## Pb(OH)Cl in C2/m, S on O's site
HSE06 results
(+2/0) transition level above the valence band: 0.77 eV
(+2/0) transition level below the conduction band: 3.01 eV
(0/−2) transition level above the valence band: 3.49 eV
(0/−2) transition level below the conduction band: 0.30 eV

## Al3 Fe8 in R-3m
EAM (force field) results
polycrystalline shear modulus in the Voigt-Reuss-Hill approximation: 71.46 GPa
Young's modulus (Voigt–Reuss–Hill average): 184.0 GPa
C11: 248.1 GPa
C12: 98.23 GPa
C13: 83.85 GPa
C33: 268.0 GPa